First-principles data

At the PBEsol level, BaCr₂As₂ (I4/mmm) shows a current-weighted MFP at room temperature of 3.1 nm and a magnitude of the current spin polarization of 0.0 %.
According to PBEsol, MnPd₆Sb (P4/mmm) has a current-weighted MFP at room temperature of 8.6 nm and a magnitude of the current spin polarization of 0.0 %.